crystal  space group  case  method  result
BSeF  R3m  at 600 K  r²SCAN+rVV10  v_median of heat carriers along the axis of largest κ 3.1 km s⁻¹
MgHgSe2  Pmn21, #31  at 300 K  r²SCAN+rVV10  median group velocity of heat-carrying phonons along the direction of lowest thermal conductivity 0.91 km s⁻¹; median relaxation time τ of the heat carriers in the most thermally resistive direction 6.9 ps
MnBr2  P-3m1  at 300 K  r²SCAN+U+rVV10  median group velocity of heat-carrying phonons along the direction of lowest thermal conductivity 1.2 km s⁻¹; median relaxation time τ of the heat carriers in the most thermally resistive direction 21 ps
beta′-MoO3  -  at 300 K  r2SCAN  median group velocity of heat-carrying phonons along the direction of lowest thermal conductivity 2.0 km s⁻¹; median relaxation time τ of the heat carriers in the most thermally resistive direction 3.4 ps
YMoN3  P21/m  at 300 K  r2SCAN  median group velocity of heat-carrying phonons along the direction of lowest thermal conductivity 2.4 km s⁻¹; median relaxation time τ of the heat carriers in the most thermally resistive direction 26 ps
BaSnTe2  P21/c, #14  at 300 K  r²SCAN+rVV10  median group velocity of heat-carrying phonons along the direction of lowest thermal conductivity 0.74 km s⁻¹; median relaxation time τ of the heat carriers in the most thermally resistive direction 6.1 ps
Pd(SO4)2  C2/m, #12  at 600 K  r²SCAN+rVV10  median phonon group velocity (heat-carrying modes) 2.7 km s⁻¹; median relaxation time τ of the heat carriers 1.9 ps
BaFe2Se3  Pm  at 300 K  r²SCAN+rVV10  v_median of heat carriers along the axis of largest κ 0.99 km s⁻¹; median lifetime of heat-carrying phonons along the direction of highest thermal conductivity 1.5 ps
Mg2AlO2(BO3)  Pbam, #55  at 600 K  r2SCAN  v_median of heat carriers along the axis of largest κ 4.1 km s⁻¹; median lifetime of heat-carrying phonons along the direction of highest thermal conductivity 1.6 ps
Y4C7  P21/c, #14  at 600 K  r2SCAN  median group velocity of heat-carrying phonons along the direction of lowest thermal conductivity 2.2 km s⁻¹; median relaxation time τ of the heat carriers in the most thermally resistive direction 7.8 ps
SrMnPtO6  P312, #149  at 300 K  r2SCAN  median group velocity of heat-carrying phonons along the direction of lowest thermal conductivity 1.6 km s⁻¹; median relaxation time τ of the heat carriers in the most thermally resistive direction 12 ps
CuGeO3  C2/m, #12  at 300 K  r²SCAN+rVV10  median group velocity of heat-carrying phonons along the direction of lowest thermal conductivity 1.7 km s⁻¹; median relaxation time τ of the heat carriers in the most thermally resistive direction 19 ps
Mn2PdO6  P-31m, #162  at 300 K  r²SCAN+U+rVV10  median group velocity of heat-carrying phonons along the direction of lowest thermal conductivity 1.3 km s⁻¹; median relaxation time τ of the heat carriers in the most thermally resistive direction 31 ps
moganite (SiO2)  -  at 300 K  r2SCAN  v_median of heat carriers along the axis of largest κ 3.0 km s⁻¹; median lifetime of heat-carrying phonons along the direction of highest thermal conductivity 4.2 ps
BaLaON  Pca21, #29  at 600 K  r2SCAN  v_median of heat carriers along the axis of largest κ 1.9 km s⁻¹; median lifetime of heat-carrying phonons along the direction of highest thermal conductivity 3.7 ps
PrB2O4Cl  P-1  at 600 K  r2SCAN  median group velocity of heat-carrying phonons along the direction of lowest thermal conductivity 2.3 km s⁻¹; median relaxation time τ of the heat carriers in the most thermally resistive direction 2.6 ps